Computed values

With r2SCAN+U, we obtain for La₂FeSbO₇ (Imma) a shortest Sb–O bond length of 1.99 Å, a shortest Fe–O bond length of 2.04 Å and a shortest La–O bond length of 2.28 Å.
Calculations on Mg5Pd (Pmma) with r²SCAN yield a shortest Mg–Pd bond length of 2.73 Å.